First-principles data

compound & space group & case & experiment & functional & remark & result \\
\hline
Lu2ZnS4 & Pnma & - & band gap = 3.7 eV (olivine type) & DFT-r2SCAN & - & r2SCAN band gap without spin-orbit coupling 2.70 eV \\
orthorhombic La3Ag9Al2 & No. 71 & - & - & DFT-r2SCAN & - & principal EFG component Vzz at the Al site -1.70 ×10²¹ V/m²; Al-site field-gradient asymmetry parameter 0.63; modulus of the aluminum nuclear quadrupole coupling e²Qq/h 6.02 MHz; highest Al NQR frequency 1.69 MHz \\
Zn2GeSiN4 & I-4 & Zn vacancy, site 2c at 0 0.5 0.25 & - & r2SCAN with HSE06 band edges & - & luminescence band width at room temperature for capture of an electron by the defect with charge -1 0.55 eV \\
Cd4Te2SeS & I-42m & - & - & r2SCAN+rVV10 & - & average volume per atom 30 Å3/atom \\
orthorhombic V11Cr & No. 65 & - & - & DFT-r2SCAN & - & principal EFG component Vzz at the Cr site -0.23 ×10²¹ V/m²; Cr-site field-gradient asymmetry parameter 0.99; modulus of the chromium nuclear quadrupole coupling e²Qq/h 0.850 MHz; highest Cr NQR frequency 0.490 MHz \\
orthorhombic Cs3Na2SnP3 & No. 64 & 119Sn Mössbauer effect & - & r2SCAN+rVV10 & - & Sn isomer shift δ (vs. CaSnO3 or SnO2) 1.60 mm/s; Sn Mössbauer ΔEQ 0.70 mm/s; principal EFG component Vzz at the Sn site -7.38 ×10²¹ V/m²; Sn-site field-gradient asymmetry parameter 0.94 \\
orthorhombic ScRuB4 & No. 65 & - & - & DFT-r2SCAN & - & Sc 3d partial density of states at the Fermi level per eV per Sc atom 0.26; Ru 4d partial density of states at the Fermi level per eV per Ru atom 0.49; B 2p partial density of states at the Fermi level per eV per B atom 0.091 \\
tetragonal CdZnTe2 & No. 115 & substitutional vanadium on the zinc site & - & r2SCAN+rVV10 with HSE06 band edges & - & number of unpaired spins in charge state +1 2; number of unpaired spins in charge state 0 3 \\
tetragonal Ti2IrPtCu2In2 & No. 115 & - & - & DFT-r2SCAN & - & imaginary part of the interband dielectric function at 0.5 eV 8.2; imaginary part of the interband dielectric function at 0.75 eV 2.7; imaginary part of the interband dielectric function at 1 eV 14; imaginary part of the interband dielectric function at 1.25 eV 34; imaginary part of the interband dielectric function at 1.5 eV 30; imaginary part of the interband dielectric function at 2 eV 22 \\
monoclinic In2HfCl2Br4 & No. 12 & (001) slab, thickness t = 11.9 Å & - & DFT-HSE06 & - & surface IP 7.0 eV \\
MoFeP & Pnma & - & - & DFT-r2SCAN & - & principal EFG component Vzz at the Mo site -6.86 ×10²¹ V/m²; Mo-site field-gradient asymmetry parameter 0.21; modulus of the molybdenum nuclear quadrupole coupling e²Qq/h 3.65 MHz; highest Mo NQR frequency 1.08 MHz; principal EFG component Vzz at the Fe site 0.98 ×10²¹ V/m²; Fe-site field-gradient asymmetry parameter 0.12 \\
Mn3FeP4 & Pm & - & - & DFT-r2SCAN & - & largest sphere-integrated spin magnetic moment 2.35 μB \\
orthorhombic CaCuScSeS2 & No. 63 & - & - & r2SCAN+SOC & The undoped crystal's own electrons and holes change the coefficient by 10 μV/K or more up to 10¹⁸ per cm³ at 900 K, and the second set's often at heavier doping and lower temperature too. Those values hang on the gap, and on giving electrons and holes the same relaxation time. r2SCAN usually makes a gap too narrow. HSE06 gives these bands a gap of 1.64 eV & undoped Seebeck coefficient α at 600 K (scattering rate ∝ DOS) -138 uV/K; undoped Seebeck coefficient α at 900 K (scattering rate ∝ DOS) -120 uV/K \\
monoclinic Ho3NSe3 & No. 15 & - & - & DFT-r2SCAN & - & principal EFG component Vzz at the N site 0.73 ×10²¹ V/m²; N-site field-gradient asymmetry parameter 0.92; modulus of the nitrogen nuclear quadrupole coupling e²Qq/h 0.359 MHz; highest N NQR frequency 0.352 MHz \\
monoclinic La3AlCrS7 & No. 4 & - & - & r2SCAN and PBEsol+U & - & frequency ω of the strongest infrared-active mode 242 cm-1; IR intensity of the most intense mode 677 km/mol; total infrared absorption intensity 5955 km/mol; highest polar longitudinal optical phonon frequency 490 cm-1 \\
Ca6MnP5 & P63/mcm & - & - & r2SCAN+rVV10 & - & computed band gap Eg of the nonmetallic spin channel 0.51 eV \\
beta-MoSi2 & P6222 & interstitial H & - & DFT-HSE06 & - & trap level Et − Ev (+1/0) 0.54 eV; trap depth Ec − Et (+1/0) 0.00 eV \\
tetragonal GaN & No. 136 & - & - & DFT-r2SCAN & - & Fröhlich coupling constant α for electrons 0.470; conduction-band polaron binding energy 42 meV; effective mass of the electron polaron 0.21 m_e; Frohlich coupling strength for holes 1.52; polaron binding energy Ep (holes) 139 meV; h⁺ polaron eff. mass 2.6 m_e \\
Sr3GeO & Imma & - & - & r2SCAN+rVV10 and r2SCAN & - & effective LO phonon energy ħω_LO 24 meV \\
hexagonal LaAuSn & No. 194 & - & - & DFT-r2SCAN & - & imaginary part of the interband dielectric function at 3 eV 9.8; imaginary part of the interband dielectric function at 5 eV 8.9 \\
triclinic C18H54B2P2Si4 & No. 2 & - & - & r2SCAN+rVV10 shifted to the HSE06 gap & - & long-wavelength index of refraction 1.64; optical dielectric constant 2.68; refractive index at 589 nm 1.66; optical anisotropy Δn in the long-wavelength limit 0.016; Δn(589 nm) 0.018; constringence 51 \\
orthorhombic TiV2Mo & No. 71 & - & - & DFT-r2SCAN & - & average volume per atom 15 Å3/atom \\
Ba5As3H & P63/mcm & - & - & r2SCAN+rVV10 & - & occupation n_5p per Ba atom 6.0; occupied Ba 5p band center relative to the valence band maximum -13.69 eV; occupation n_4s per As atom 1.8; occupied As 4s band center relative to the valence band maximum -9.30 eV; occupation n_4p per As atom 4.9; occupied As 4p band center relative to the valence band maximum -1.37 eV \\
orthorhombic strontium zirconate (010)/Ga2AsP(100) [zincblende (110)] heterostructure & - & - & - & r2SCAN+rVV10 with HSE06 band edges & - & valence band offset Ev(SrZrO3) − Ev(Ga2AsP) -2.87 eV; conduction band offset Ec(SrZrO3) − Ec(Ga2AsP) 0.669 eV \\
tetragonal SrAg6Sn2 & No. 123 & (103) slab & - & DFT-r2SCAN & - & specific surface energy 0.7 J/m² \\
β-MnS & - & 300 K & - & DFT-r2SCAN & - & median mean free path of heat-carrying phonons 240 nm; median group speed of heat-conducting phonon modes 2.6 km/s; thermal-conductivity-weighted median phonon lifetime 82 ps \\
monoclinic YBiO & No. 10 & - & - & r2SCAN+rVV10 & - & density 7.86 g/cm3; decomposition energy ΔEd (compound minus competing phases) 44 meV per atom; E_coh per atom 5.69 eV atom⁻¹; electronic density of states at the Fermi level N(EF) 0.20 per eV per atom \\
NbPd5Cu2 & I4/mmm & - & - & DFT-r2SCAN & - & spectral reflectance R(λ) at 450 nm 62 %; spectral reflectance R(λ) at 550 nm 63 %; spectral reflectance R(λ) at 633 nm 63 %; spectral reflectance R(λ) at 650 nm 64 % \\
orthorhombic BaYCuS3 & No. 63 & - & - & DFT-r2SCAN & - & a-axis electron effective mass 0.37 m_e; effective electron mass in the b direction 0.84 m_e; electron effective mass along c 0.97 m_e \\
RbLiHfS3 & Cmcm & - & - & DFT-r2SCAN & - & root-mean-square displacement of Rb along one axis at 298 K 0.138 angstrom; root-mean-square displacement of Li along one axis at 298 K 0.117 angstrom; root-mean-square displacement of Hf along one axis at 298 K 0.090 angstrom; root-mean-square displacement of S along one axis at 298 K 0.093 angstrom \\
Ti2TaSi6 & C222 & - & - & DFT-r2SCAN & - & G-modulus 144 GPa; Young's modulus E 336 GPa; transverse contraction ratio 0.16; density 5.82 g/cm3; bulk modulus −V(∂P/∂V) 166 GPa; universal anisotropy 0.16 \\
monoclinic Mg2PdAu6 & No. 12 & - & - & DFT-r2SCAN & - & C11 163 GPa; C12 119 GPa; C13 108 GPa; C22 154 GPa; C23 119 GPa; C33 167 GPa \\